Calculated properties

Ca2Ag2Ga3 (C2/m) by DFT-r2SCAN => (ρλ)_max (worst transport axis) 18.7 ×10⁻¹⁶ Ω m²
Zr5Al2Sb (I4/mcm) by DFT-r2SCAN => (ρλ)_max (worst transport axis) 25.6 ×10⁻¹⁶ Ω m²
Al8LaSr3 (R3m, rhombohedral) by DFT-r2SCAN => (ρλ)_max (worst transport axis) 22.8 ×10⁻¹⁶ Ω m²
Ni6Fe2Cr (Fmmm, orthorhombic) by DFT-r2SCAN => (ρλ)_max (worst transport axis) 14.3 ×10⁻¹⁶ Ω m², current spin polarization 43 %
AuCuSe2 (C2/m, monoclinic) by r2SCAN+rVV10 => (ρλ)_max (worst transport axis) 113 ×10⁻¹⁶ Ω m²
VRu2Ge (P4/mmm, tetragonal) by DFT-r2SCAN => (ρλ)_max (worst transport axis) 35.5 ×10⁻¹⁶ Ω m²
Cr4Cu3S8 (R3m, rhombohedral) by DFT-r2SCAN => (ρλ)_max (worst transport axis) 69.6 ×10⁻¹⁶ Ω m², current spin polarization 89 %
Ir4NiCa2P3 (P-4m2, tetragonal) by DFT-r2SCAN => (ρλ)_max (worst transport axis) 73.3 ×10⁻¹⁶ Ω m²
IrNi3Sc2Si4 (P-4m2, tetragonal) by DFT-r2SCAN => (ρλ)_max (worst transport axis) 17.0 ×10⁻¹⁶ Ω m²
Ga2Th3 (P4/mbm, tetragonal) by DFT-r2SCAN => (ρλ)_max (worst transport axis) 18.9 ×10⁻¹⁶ Ω m², current spin polarization 10 %
Nb2Y2GeSi (P4mm, tetragonal) by DFT-r2SCAN => (ρλ)_max (worst transport axis) 46.3 ×10⁻¹⁶ Ω m², current spin polarization 28 %
Pd5NiMn4 (C2/m, monoclinic) by DFT-r2SCAN => (ρλ)_max (worst transport axis) 33.5 ×10⁻¹⁶ Ω m²
Ti3Y2Ge4 (P2_1/c, monoclinic) by DFT-r2SCAN => (ρλ)_max (worst transport axis) 33.9 ×10⁻¹⁶ Ω m², current spin polarization 14 %
Pd5CoFe2 (Pbam, orthorhombic) by DFT-r2SCAN => (ρλ)_max (worst transport axis) 17.0 ×10⁻¹⁶ Ω m², current spin polarization 67 %
Rh2RuV (P4/mmm, tetragonal) by DFT-r2SCAN => (ρλ)_max (worst transport axis) 7.21 ×10⁻¹⁶ Ω m²
Zn16AgLa2 (R3m, rhombohedral) by DFT-r2SCAN => (ρλ)_max (worst transport axis) 22.3 ×10⁻¹⁶ Ω m²
SnAg2AsS4 (P1, triclinic) by DFT-r2SCAN => (ρλ)_max (worst transport axis) 52.8 ×10⁻¹⁶ Ω m²
ordered AgIn0.5Al0.5 (C2/m, monoclinic) by DFT-r2SCAN => (ρλ)_max (worst transport axis) 13.2 ×10⁻¹⁶ Ω m²
NiBaSi (P4/nmm, tetragonal) by r2SCAN+rVV10 => (ρλ)_max (worst transport axis) 70.0 ×10⁻¹⁶ Ω m²
D022 VNi3 (I4/mmm) by DFT-r2SCAN => (ρλ)_max (worst transport axis) 12.4 ×10⁻¹⁶ Ω m²
CuIrSrSi2 (I-4m2, tetragonal) by DFT-r2SCAN => (ρλ)_max (worst transport axis) 15.0 ×10⁻¹⁶ Ω m²
Ag2CuPt (Pmm2, orthorhombic) by DFT-r2SCAN => (ρλ)_max (worst transport axis) 14.6 ×10⁻¹⁶ Ω m²
SnNi5Te2 (I4/mmm, tetragonal) by r2SCAN+rVV10 => (ρλ)_max (worst transport axis) 172 ×10⁻¹⁶ Ω m²
Pd2YbSiP (I4mm, tetragonal) by DFT-r2SCAN => (ρλ)_max (worst transport axis) 15.6 ×10⁻¹⁶ Ω m²
La3Mg2Pd4 (C2/m) by DFT-r2SCAN => (ρλ)_max (worst transport axis) 27.2 ×10⁻¹⁶ Ω m²
AlW3V3 (P-1, triclinic) by DFT-r2SCAN => (ρλ)_max (worst transport axis) 20.5 ×10⁻¹⁶ Ω m²
Tl5Th3 (Cmcm, orthorhombic) by DFT-r2SCAN => (ρλ)_max (worst transport axis) 29.6 ×10⁻¹⁶ Ω m²
AlY6S5 (C2/m, monoclinic) by DFT-r2SCAN => (ρλ)_max (worst transport axis) 21.1 ×10⁻¹⁶ Ω m²
InPt2Mg (P4/mmm, tetragonal) by DFT-r2SCAN => (ρλ)_max (worst transport axis) 17.1 ×10⁻¹⁶ Ω m²
AlAu4Ca2Si3 (P-4m2, tetragonal) by DFT-r2SCAN => (ρλ)_max (worst transport axis) 14.1 ×10⁻¹⁶ Ω m²
Cr8MoV2 (C2/m, monoclinic) by DFT-r2SCAN => (ρλ)_max (worst transport axis) 28.2 ×10⁻¹⁶ Ω m²
Cu5Ag2 (I4/mmm) by DFT-r2SCAN => (ρλ)_max (worst transport axis) 9.17 ×10⁻¹⁶ Ω m²